crystal & space group & system & theory & remark & result & lab value \\
\hline
bcc Nb & - & biaxial ε$_∥$ = -1.6%, (110) plane & DFT (PBEsol) & doubtful: two programs disagree under PBEsol & real part of the complex refractive index at 589 nm 2.910 & unstrained Nb (Im-3m): refractive index = 3.03 (at 632.8 nm) \\
SnAs$_2$Se$_4$ & No. 63 & - & r2SCAN shifted to the HSE06 gap & - & refractive index n along [100] at λ = 589 nm 4.62; refractive index n along [010] at λ = 589 nm 4.99; refractive index at 589 nm for light polarized along c 5.49 & - \\
Na$_3$Lu(CO$_3$)$_3$ & No. 40 & - & r2SCAN shifted to the HSE06 gap & - & refractive index n along [100] at λ = 589 nm 1.62; refractive index n along [010] at λ = 589 nm 1.65; refractive index at 589 nm for light polarized along c 1.58 & - \\
C$_{13}$H$_{13}$FN$_2$OS & No. 2 & - & r2SCAN+rVV10 shifted to the HSE06 gap & - & refractive index (589 nm, 29° from c) 1.69; refractive index at 589 nm in a direction 22° from the b axis 1.74; real part of the refractive index at 589 nm with the electric field 15° off the a axis 2.07 & - \\
MnInPaO$_6$ (manganese indium protactinium oxide) & No. 149 & - & r2SCAN+U shifted to the HSE06 gap & - & refractive index perpendicular to the c axis at 589 nm 2.37; refractive index at 589 nm for light polarized along c 2.36 & - \\
C$_{14}$H$_{10}$F$_2$N$_2$ & No. 14 & - & r2SCAN+rVV10 shifted to the HSE06 gap & - & real part of the refractive index at 589 nm with the electric field 33° off the a axis 1.54; refractive index (589 nm, 33° from c) 2.14; refractive index n along [010] at λ = 589 nm 2.55 & - \\
Cs3KPo2O6 & P-3m1 & - & r2SCAN+rVV10 shifted to the HSE06 gap & - & refractive index perpendicular to the c axis at 589 nm 1.88; refractive index at 589 nm for light polarized along c 1.79 & - \\
CuHgPtO$_4$ (copper mercury platinum oxide) & No. 74 & - & r2SCAN shifted to the HSE06 gap & - & refractive index n along [100] at λ = 589 nm 2.90; refractive index n along [010] at λ = 589 nm 3.03; refractive index at 589 nm for light polarized along c 2.85 & - \\
Ba$_2$Sr$_2$Bi$_2$O (barium strontium bismuth oxide) & No. 139 & - & r2SCAN+rVV10 shifted to the HSE06 gap & - & refractive index perpendicular to the c axis at 589 nm 3.39; refractive index at 589 nm for light polarized along c 3.45 & - \\
CsSeO$_2$F & No. 11 & - & r2SCAN+rVV10 shifted to the HSE06 gap & - & real part of the refractive index at 589 nm with the electric field 54° off the a axis 1.58; refractive index (589 nm, 33° from c) 1.67; refractive index n along [010] at λ = 589 nm 1.75 & - \\
Ta2FePtSn2 & I-42d & - & r2SCAN shifted to the HSE06 gap & - & refractive index perpendicular to the c axis at 589 nm 5.85; refractive index at 589 nm for light polarized along c 5.67 & - \\
BaYAgTeSe$_2$ & No. 63 & - & r2SCAN+rVV10 shifted to the HSE06 gap & - & refractive index n along [100] at λ = 589 nm 2.88; refractive index n along [010] at λ = 589 nm 2.81; refractive index at 589 nm for light polarized along c 2.89 & - \\
RbAgCdS2 & Cmme & - & r2SCAN+rVV10 shifted to the HSE06 gap & - & refractive index n along [100] at λ = 589 nm 2.33; refractive index n along [010] at λ = 589 nm 2.34; refractive index at 589 nm for light polarized along c 2.30 & - \\
FeSb$_3$(PO$_4$)$_6$ & No. 146 & - & r2SCAN+U shifted to the HSE06 gap & - & refractive index perpendicular to the c axis at 589 nm 1.68; refractive index at 589 nm for light polarized along c 1.67 & - \\
C$_5$H$_4$CaN$_2$O$_5$ & No. 14 & - & r2SCAN+rVV10 shifted to the HSE06 gap & - & real part of the refractive index at 589 nm with the electric field 12° off the a axis 1.57; refractive index n along [010] at λ = 589 nm 1.87; refractive index (589 nm, 32° from c) 2.00 & - \\
KCdCl2F & P21/m & - & r2SCAN+rVV10 shifted to the HSE06 gap & - & refractive index n for 589 nm light polarised nearly normal to the b–c plane 1.67; refractive index (589 nm, 4° from c) 1.70; refractive index n along [010] at λ = 589 nm 1.74 & - \\
C18F16 & P-1 & - & r2SCAN+rVV10 shifted to the HSE06 gap & - & refractive index (589 nm, 40° from c) 1.58; real part of the refractive index at 589 nm with the electric field 35° off the a axis 1.71; refractive index at 589 nm in a direction 43° from the b axis 1.93 & - \\
TlAsF$_6$ & No. 148 & - & r2SCAN shifted to the HSE06 gap & - & refractive index perpendicular to the c axis at 589 nm 1.59; refractive index at 589 nm for light polarized along c 1.60 & - \\
KPbInF$_6$ (potassium lead indium fluoride) & No. 74 & - & r2SCAN shifted to the HSE06 gap & - & refractive index n along [100] at λ = 589 nm 1.58; refractive index n along [010] at λ = 589 nm 1.55; refractive index at 589 nm for light polarized along c 1.57 & - \\
RbClF$_4$ & No. 15 & - & r2SCAN shifted to the HSE06 gap & - & refractive index (589 nm, 3° from c) 1.56; refractive index n along [010] at λ = 589 nm 1.59; refractive index n for 589 nm light polarised nearly normal to the b–c plane 1.76 & - \\
RbBiP2S6 & P21 & - & r2SCAN+rVV10 shifted to the HSE06 gap & - & real part of the refractive index at 589 nm with the electric field 18° off the a axis 2.64; refractive index n along [010] at λ = 589 nm 2.66; refractive index (589 nm, 21° from c) 2.70 & - \\
Nb-1212 (Sr$_2$GdCu$_2$NbO$_8$) & No. 140 & - & r2SCAN shifted to the HSE06 gap & - & refractive index perpendicular to the c axis at 589 nm 2.50; refractive index at 589 nm for light polarized along c 2.13 & - \\
HfTiN$_2$Br$_2$ & No. 25 & - & r2SCAN+rVV10 shifted to the HSE06 gap & - & refractive index n along [100] at λ = 589 nm 3.27; refractive index n along [010] at λ = 589 nm 2.79; refractive index at 589 nm for light polarized along c 2.32 & - \\
Na$_2$PrDyO$_4$ (sodium praseodymium dysprosium oxide) & No. 119 & - & r2SCAN shifted to the HSE06 gap & - & refractive index perpendicular to the c axis at 589 nm 1.87; refractive index at 589 nm for light polarized along c 1.90 & - \\
Sr$_2$InSbO$_6$ & No. 12 & - & r2SCAN shifted to the HSE06 gap & - & refractive index n along [010] at λ = 589 nm 1.94; refractive index at 589 nm normal to the bc plane 1.95; refractive index at 589 nm for light polarized along c 1.97 & - \\
RbReO4 & I41/a & - & r2SCAN shifted to the HSE06 gap & - & refractive index perpendicular to the c axis at 589 nm 1.83; refractive index at 589 nm for light polarized along c 1.82 & - \\
Cu(O$_2$)F$_3$ & No. 10 & - & r2SCAN+rVV10 shifted to the HSE06 gap & - & refractive index (589 nm, nearly ⊥ ab plane) 0.00; refractive index n along [010] at λ = 589 nm 1.14; real part of the refractive index at 589 nm with the electric field 9° off the a axis 2.83 & - \\